When phosphorus (P) (I41/amd) is calculated with r2SCAN+rVV10, the net magnetic moment μ is 0.0 Bohr magnetons per atom.
When Cu2ZrBr3Cl3 (P3) is calculated with r²SCAN, the net magnetic moment μ is 0.0 Bohr magnetons per atom.
When AlMnRuTa (F-43m) (biaxially strained by -0.5% in the (001) plane) is calculated with GGA-PBE, the net magnetic moment μ is 0.2 Bohr magnetons per atom.
When AuCaCsHg3 (P3m1) is calculated with GGA-PBEsol, the net magnetic moment μ is 0.0 Bohr magnetons per atom.
We ran GGA-PBEsol on C2NbZr (R-3m) and found that its net magnetic moment μ is 0.0 Bohr magnetons per atom.
When F6PbSn (R-3) is calculated with optB86b-vdW, the net magnetic moment μ is 0.0 Bohr magnetons per atom.
We ran r²SCAN on C5Ta4Ti (I4/m) and found that its net magnetic moment μ is 0.0 Bohr magnetons per atom.
We ran r2SCAN+rVV10 on GdMgPbPt (F-43m) and found that its net magnetic moment μ is 0.0 Bohr magnetons per atom.
When YPdSn (P-62m) is calculated with GGA-PBE, the net magnetic moment μ is 0.0 Bohr magnetons per atom.
We ran r²SCAN on F2Hg3S2 (I213) and found that its net magnetic moment μ is 0.0 Bohr magnetons per atom.
When B3Na2O10Sm3 (Cm) is calculated with r²SCAN (remark: 4f moments left out), the net magnetic moment μ is 0.0 Bohr magnetons per atom.
When Br8Ga2Pd (C2/m) is calculated with r2SCAN+rVV10, the net magnetic moment μ is 0.0 Bohr magnetons per atom.
When Cs2O9Si2Ti2 (P-3m1) is calculated with r²SCAN, the net magnetic moment μ is 0.0 Bohr magnetons per atom.
We ran r²SCAN on BGaO4Ra (I-4) and found that its net magnetic moment μ is 0.0 Bohr magnetons per atom.
When mercury sulfide (HgS) (R3m) is calculated with GGA-PBE, the net magnetic moment μ is 0.0 Bohr magnetons per atom.
When K4O18Si3Ta4 (P-43m) is calculated with r²SCAN, the net magnetic moment μ is 0.0 Bohr magnetons per atom.
When O6Te2Zr (P21) is calculated with r²SCAN, the net magnetic moment μ is 0.0 Bohr magnetons per atom.
When I6NiPo (R3) is calculated with r2SCAN+rVV10, the net magnetic moment μ is 0.0 Bohr magnetons per atom.
When Se2SnSr (P21/m) is calculated with vdW-DF-cx, the net magnetic moment μ is 0.0 Bohr magnetons per atom.
We ran r2SCAN+rVV10 on Ge2Se2Th3 (Fdd2) and found that its net magnetic moment μ is 0.0 Bohr magnetons per atom.
We ran GGA-PBE on LiVMoO6 (Cm) and found that its net magnetic moment μ is 0.0 Bohr magnetons per atom.
We ran r2SCAN+rVV10 on Li4N6Sr3V2 (C2/m) and found that its net magnetic moment μ is 0.0 Bohr magnetons per atom.
We ran r2SCAN+U on CdF6Fe (P-31c) and found that its net magnetic moment μ is 0.5 Bohr magnetons per atom.
When CrIr (P63/mmc) is calculated with r²SCAN, the net magnetic moment μ is 0.0 Bohr magnetons per atom.
When As2O5Ti (Cc) is calculated with r2SCAN+rVV10, the net magnetic moment μ is 0.0 Bohr magnetons per atom.
We ran r²SCAN on PRhSe (P213) and found that its net magnetic moment μ is 0.0 Bohr magnetons per atom.
We ran r²SCAN on Li2RhP2 (P4/mbm) and found that its net magnetic moment μ is 0.0 Bohr magnetons per atom.
When H6RaV2 (Fd-3m) is calculated with r²SCAN, the net magnetic moment μ is 0.0 Bohr magnetons per atom.
We ran GGA-PBE on manganese sulfate (MnSO4) (Cc) and found that its net magnetic moment μ is 0.0 Bohr magnetons per atom.
We ran r²SCAN on PdTeV (I-4m2) and found that its net magnetic moment μ is 0.0 Bohr magnetons per atom.
We ran r2SCAN+rVV10 on monoclinic arsenic triselenide (P21/c) and found that its net magnetic moment μ is 0.0 Bohr magnetons per atom.
When Li2MgSe4Sn (Pmn21) is calculated with r2SCAN+rVV10, the net magnetic moment μ is 0.0 Bohr magnetons per atom.